Compound; Theory; Result
Mg3NF3 (100) (Pm-3m) on NaBr (100) (Fm-3m), lattice match 2; r2SCAN+rVV10 with HSE06 band edges; "valence band offset ΔEv (positive if lower in NaBr) 1.15 eV; conduction band offset ΔEc (positive if lower in NaBr) 1.30 eV"
F-43m AlAs(110) on Fm-3m Rb2SnCl6(110); r2SCAN+rVV10 with HSE06 band edges; "valence band offset ΔEv (positive if lower in Rb2SnCl6) 2.65 eV; conduction band offset ΔEc (positive if lower in Rb2SnCl6) 0.86 eV"
I-42d ZnGeP2(110) on Pnma GeSe(001); r2SCAN+rVV10 with HSE06 band edges; "valence band offset ΔEv (positive if lower in GeSe) -0.188 eV; conduction band offset ΔEc (positive if lower in GeSe) 0.348 eV"
CdS (110) (F-43m) on CuAlTe2 (110) (I-42d); HSE06; valence band offset ΔEv (positive if lower in CuAlTe2) -1.56 eV
Fm-3m MgO(100) on Pmn21 Cu2MgSiS4(010); r2SCAN+rVV10 with HSE06 band edges; "valence band offset ΔEv (positive if lower in Cu2MgSiS4) -0.542 eV; conduction band offset ΔEc (positive if lower in Cu2MgSiS4) 3.04 eV"
InTaO4 (010) (P2/c) on C (100) (Fd-3m); r2SCAN+rVV10 with HSE06 band edges; "valence band offset ΔEv (positive if lower in C) -2.94 eV; conduction band offset ΔEc (positive if lower in C) -2.88 eV"
CaS (100) (Fm-3m) on Rb2SnCl6 (110) (Fm-3m); r2SCAN+rVV10 with HSE06 band edges; "valence band offset ΔEv (positive if lower in Rb2SnCl6) 2.98 eV; conduction band offset ΔEc (positive if lower in Rb2SnCl6) 2.60 eV"
P-3m1 SnS2(0001) on P63/mmc BN(0001); r2SCAN+rVV10 with HSE06 band edges; "valence band offset ΔEv (positive if lower in BN) -0.601 eV; conduction band offset ΔEc (positive if lower in BN) -3.83 eV"
AgInO2 (01-12) (R-3m) on TiO2 (100) (P42/mnm); r2SCAN+rVV10 with HSE06 band edges; "valence band offset ΔEv (positive if lower in TiO2) 1.10 eV; conduction band offset ΔEc (positive if lower in TiO2) -0.66 eV"
P-4m2 InGaAs2(100) [zincblende (110)] on I4/mmm Rb2CaH4(001); r2SCAN+rVV10 with HSE06 band edges; "valence band offset ΔEv (positive if lower in Rb2CaH4) 2.15 eV; conduction band offset ΔEc (positive if lower in Rb2CaH4) -1.71 eV"
BeO (0001)A (P63mc) on WS2 (0001) (P63/mmc); r2SCAN+rVV10 with HSE06 band edges; "valence band offset ΔEv (positive if lower in WS2) -2.11 eV; conduction band offset ΔEc (positive if lower in WS2) 5.98 eV"
CaSc2O4 (100) (Pnma) on Ga2O3 (100) (C2/m); r2SCAN+rVV10 with HSE06 band edges; "valence band offset ΔEv (positive if lower in Ga2O3) 0.91 eV; conduction band offset ΔEc (positive if lower in Ga2O3) 1.93 eV"